Computed values

compound, space group, theory, remark, result
(1 1 -1)-oriented monoclinic SnZnAsP surface, "Cc, monoclinic", r2SCAN+rVV10, may be polar, surface energy per unit area 1.00 J m-2
rhombohedral NiBO3, "R-3c, rhombohedral", r2SCAN+U, -, intensity reflection coefficient at 450 nm 11 %; intensity reflection coefficient at 550 nm 24 %; intensity reflection coefficient at 633 nm 25 %; intensity reflection coefficient at 650 nm 25 %